Computed values

formula; symmetry; functional; mean distance from the La site to its 6 nearest neighbours [Å]
La2Se3; C2/m; r²SCAN; 3.028